Calculated properties

Q: What does r2SCAN+rVV10 give for Ga2HfCl6 (P-31m)?
A: The unsigned quadrupole coupling constant (QCC) of Hf is 210 MHz, the highest-frequency Hf NQR line is 45.0 MHz, the principal EFG component V_zz at the Cl site is 4.35 ×10²¹ V/m², the EFG asymmetry parameter η at the Cl site is 0.19, the unsigned quadrupole coupling constant (QCC) of Cl is 8.59 MHz and the highest-frequency Cl NQR line is 4.32 MHz.

Q: What does r2SCAN+rVV10 give for CsBaNbSe4 (P2_1/m)?
A: The unsigned quadrupole coupling constant (QCC) of Ba is 37.2 MHz, the highest-frequency Ba NQR line is 20.9 MHz, the principal EFG component V_zz at the Nb site is -3.46 ×10²¹ V/m², the EFG asymmetry parameter η at the Nb site is 0.04, the unsigned quadrupole coupling constant (QCC) of Nb is 26.8 MHz and the highest-frequency Nb NQR line is 4.46 MHz.